DFT results

spinel MgRh2O4 (Fd-3m, No. 227) by r²SCAN -> unit cell volume 624.4 Å³, number of atoms in the cell 56
TaNbC (P2/m, No. 10) by PET-OMat-S (machine-learned potential) -> conventional cell volume 169.5 Å³, number of formula units Z 4
Rb2Sn(CO3)2 (R-3m) by r²SCAN -> cell volume V (hexagonal axes) 518.4 Å³, number of formula units Z 3
Sr2LaFeRu2O9 (P-3m1) by HSE06 -> cell volume V 180.6 Å³, number of atoms in the cell 15, volume per atom 12.04 Å³
Sc2GeO4 (Fd-3m, No. 227) by PET-OMat-S (machine-learned potential) -> unit cell volume (Z = 8) 753.2 Å³
W2AlNi (Pmm2) by PBEsol -> conventional cell volume (4 atoms) 56.40 Å³, volume per atom 14.10 Å³
NbSiC2 (P3m1, No. 156) by PET-MAD-S 1.6 (machine-learned potential) -> unit-cell volume (8 atoms) 98.20 Å³, volume per atom 12.27 Å³
wurtzite magnesium oxide (P6_3mc, No. 186) by PBE -> conventional cell volume (Z = 2) 48.56 Å³, volume per atom 12.14 Å³
ZnSiTe3 (R3c, No. 161) by PBE -> unit-cell volume (hexagonal axes) 811.4 Å³, number of atoms in the cell 30, volume per atom 27.05 Å³
PdInSn (Ima2, No. 46) by HSE06 -> cell volume 245.6 Å³, number of atoms in the cell 12, volume per atom 20.47 Å³
Zn2Sn2SSe2Te (Pmm2, No. 25) by r²SCAN -> unit cell volume 188.4 Å³, number of atoms in the cell 8
Ge5Si2C (P3m1, No. 156) by SevenNet-0 (machine-learned potential) -> unit cell volume 155.5 Å³, number of atoms in the cell 8
NaLi2Nb3O6 (Cm, No. 8) by PBEsol -> unit-cell volume 241.6 Å³, number of atoms in the cell 24
HfW2CN2 (P-3m1) by PBEsol -> conventional cell volume (Z = 1) 63.00 Å³
titanium monoxide (TiO) (F-43m, No. 216) by r²SCAN -> cell volume (Z = 28) 583.5 Å³
MgNi2O4 (Cm, No. 8) by r2SCAN+U -> unit cell volume (84 atoms) 833.3 Å³, volume per atom 9.920 Å³
zincblende calcium oxide by r²SCAN -> volume of the conventional unit cell 141.7 Å³, number of formula units Z 4, volume per atom 17.71 Å³
CuSe2Br (P2_1/c, No. 14) by r2SCAN+rVV10 -> volume of the conventional unit cell (16 atoms) 400.2 Å³
La3TaO7 (C222_1, No. 20) by MACE-MPA-0 (machine-learned potential) -> unit cell volume (Z = 4) 681.4 Å³
BaAgCuAs2 (P4/nmm, No. 129) by HSE12 -> unit cell volume 214.6 Å³, number of atoms in the cell 10
wurtzite aluminum nitride by revPBE+D3 -> volume of the unit cell 41.36 Å³, number of formula units Z 2
Ga6P4SbAs (Pm) by PET-MAD-S 1.6+D3(BJ) (machine-learned potential) -> volume of the unit cell (Z = 1) 259.1 Å³
WZnAl2 (I-4m2, No. 119) by optB86b-vdW -> volume of the conventional unit cell 117.2 Å³, number of formula units Z 2, volume per atom 14.65 Å³
Sc3Tl2InTe6 (C2/m) by PBEsol -> unit-cell volume (Z = 2) 714.6 Å³, volume per atom 29.78 Å³